Calculated properties

1T-HfTe2 [P-3m1]
functional: SCAN
remark: doubtful
D(E) averaged from about 0.4 eV below to about 0.4 eV above EF: 0.200 states/eV per atom

monoclinic AsGa2In2N3 [Cm], neutral interstitial F atom, 32 atoms/cell
functional: HSE
D(E) averaged from about 0.4 eV below to about 0.4 eV above EF: 0.056 states/eV per atom

monoclinic ordered W0.75Mo0.25 [C2/m], Pb substitutional on Mo, 1 in every 8 substituted
functional: r²SCAN
D(E) averaged from about 0.4 eV below to about 0.4 eV above EF: 0.435 states/eV per atom

rhombohedral AuCo3Sb12 [R-3], neutral Co vacancy, 32 atoms/cell
functional: r²SCAN
D(E) averaged from about 0.4 eV below to about 0.4 eV above EF: 0.366 states/eV per atom

trigonal Ca3Ge2In3Pd [P31m]
functional: LDA
D(E) averaged from about 0.4 eV below to about 0.4 eV above EF: 0.355 states/eV per atom

Mg2AgGeTe4 [I-42m], neutral Mg interstitial, 32-atom cell
functional: LDA
D(E) averaged from about 0.4 eV below to about 0.4 eV above EF: 0.170 states/eV per atom

Nb3Si2 [P4/mbm], Hf substituting for Nb (6-fold site), 1 in 18
functional: r²SCAN
D(E) averaged from about 0.4 eV below to about 0.4 eV above EF: 0.524 states/eV per atom

rhombohedral Al3As7Ga2Sb2 [R3m]
functional: GGA-PBEsol
D(E) averaged from about 0.4 eV below to about 0.4 eV above EF: 0.337 states/eV per atom